Computed values

Task: estimate the r2SCAN result for Ag$_2$CuAl [Imm2].
Answer: volume of the unit cell 120.9 Å³ and number of atoms in the cell 8

Task: estimate the r2SCAN result for KGdGeTe4 [P21].
Answer: volume of the unit cell (14 atoms) 507.5 Å³

Task: estimate the PET-OMat-S (machine-learned potential) result for Ag2ZnSiTe4 [I-42m].
Answer: volume of the unit cell 493.7 Å³, number of atoms in the cell 16 and volume per atom 30.85 Å³

Task: estimate the rSCAN result for YSi$_2$ [P6/mmm].
Answer: volume of the unit cell 57.07 Å³ and number of formula units Z 1

Task: estimate the r2SCAN result for Sc3TiNi2 [Fd-3m].
Answer: volume of the unit cell 1661 Å³, number of formula units Z 16 and volume per atom 17.30 Å³

Task: estimate the PBEsol result for Ba$_2$AlNbO$_6$ [Fm$\bar{3}$m].
Answer: volume of the unit cell (40 atoms) 499.4 Å³

Q: What does r²SCAN+rVV10 give for Sn$_3$O$_2$F$_2$ [Pbcn]?
A: The volume of the unit cell is 483.8 Å³ and the number of atoms in the cell is 28.

Q: What does r2SCAN give for ScTi4S8 [R-3m]?
A: The volume of the unit cell (hexagonal axes) is 738.7 Å³ and the number of atoms in the cell is 39.

Q: What does OFR2 give for TiCuAl$_2$ [P4/mmm]?
A: The volume of the unit cell is 57.16 Å³ and the number of atoms in the cell is 4.

Task: estimate the r2SCAN result for tetragonal GeP [I4mm].
Answer: volume of the unit cell (Z = 2) 71.52 Å³

Q: What does r2SCAN give for V3Si [I-42m]?
A: The volume of the unit cell (32 atoms) is 422.7 Å³.

Q: What does SevenNet-l3i5+D3(BJ) (machine-learned potential) give for MgSnO2 [P4mm]?
A: The volume of the unit cell is 66.53 Å³ and the number of atoms in the cell is 4.

Q: What does r²SCAN+D3(BJ)-ATM give for Ca$_8$N$_4$Se [F$\bar{4}$3m]?
A: The volume of the unit cell (52 atoms) is 1181 Å³.

Q: What does HSE06+D3 give for GeAsS$_3$F [C2/m]?
A: The volume of the unit cell is 1060 Å³ and the number of formula units Z is 8.

Q: What does GFN1-xTB (tight binding) give for TiN [F-43m]?
A: The volume of the unit cell (Z = 4) is 83.70 Å³ and the volume per atom is 10.46 Å³.

Q: What does r2SCAN give for Cu$_3$AuZn [C2/c]?
A: The volume of the unit cell (20 atoms) is 263.0 Å³.

Q: What does r2SCAN give for Ca$_2$Zn$_{12}$Al$_5$ [R$\bar{3}$m]?
A: The volume of the unit cell (hexagonal axes) is 933.7 Å³ and the number of atoms in the cell is 57.

Task: estimate the PBE result for SnGe [F$\bar{4}$3m].
Answer: volume of the unit cell 241.0 Å³ and number of formula units Z 4

Task: estimate the r2SCAN result for InGa6As3Sb4 [R3m].
Answer: volume of the unit cell (hexagonal axes, Z = 3) 1138 Å³

Q: What does PBEsol give for LiZnSi [F$\bar{4}$3m]?
A: The volume of the unit cell (12 atoms) is 193.1 Å³.

Q: What does PET-MAD-S 1.6 (machine-learned potential) give for Al3P2As [C2221]?
A: The volume of the unit cell (24 atoms) is 510.9 Å³ and the volume per atom is 21.29 Å³.

Task: estimate the PBEsol result for TaNb$_2$MoP$_4$ [Pmm2].
Answer: volume of the unit cell 121.5 Å³ and number of atoms in the cell 8

Task: estimate the r2SCAN result for TmRu$_2$Ge$_2$ [I4/mmm].
Answer: volume of the unit cell 173.2 Å³ and number of formula units Z 2

Task: estimate the PET-OMat-S (machine-learned potential) result for Pb4SSeTe2 [#99].
Answer: volume of the unit cell 257.9 Å³, number of formula units Z 1 and volume per atom 32.23 Å³